First-principles data

compound & space group & functional & result \\
\hline
ZnNiCr$_4$O$_8$ & Cm, No. 8 & r2SCAN+U & principal EFG component V$_{zz}$ at the Zn site -0.33 ×10²¹ V/m²; EFG asymmetry (Zn) 0.89; absolute value of eQV_zz/h at the zinc nucleus 0.980 MHz; frequency of the uppermost Zn NQR line 0.264 MHz; principal EFG component V$_{zz}$ at the Ni site -6.60 ×10²¹ V/m²; EFG asymmetry (Ni) 0.20 \\
Nb(AsF$_6$)F$_4$ & P-1, No. 2 & r2SCAN+rVV10 & principal EFG component V$_{zz}$ at the Nb site -12.7 ×10²¹ V/m²; EFG asymmetry (Nb) 0.34; absolute value of eQV_zz/h at the niobium nucleus 97.9 MHz; frequency of the uppermost Nb NQR line 16.2 MHz; principal EFG component V$_{zz}$ at the As site -6.55 ×10²¹ V/m²; EFG asymmetry (As) 0.68 \\
LiPb$_2$IO$_6$ & C2/m, No. 12 & r²SCAN & principal EFG component V$_{zz}$ at the I site -0.85 ×10²¹ V/m²; EFG asymmetry (I) 0.44; absolute value of eQV_zz/h at the iodine nucleus 14.2 MHz; frequency of the uppermost I NQR line 4.11 MHz \\
Ba$_2$Fe$_3$HP$_6$O$_{22}$ & P-1, No. 2 & r2SCAN+U & principal EFG component V$_{zz}$ at the Ba site 8.85 ×10²¹ V/m²; EFG asymmetry (Ba) 0.49; absolute value of eQV_zz/h at the barium nucleus 50.5 MHz; frequency of the uppermost Ba NQR line 26.3 MHz; principal EFG component V$_{zz}$ at the H site -0.57 ×10²¹ V/m²; EFG asymmetry (H) 0.92 \\